crystal, symmetry, theory, mean hole effective mass mh* [m₀]
BaCdTe2, #62, "r2SCAN, averaged at 300 K", 0.66
thallium(I) hexafluoroantimonate, #148, "r2SCAN, averaged at 300 K", 4.75
PbGaI5, #85, "r2SCAN+rVV10, averaged at 300 K", 0.44
MgGa2SiN4, #31, "r2SCAN, averaged at 300 K", 1.21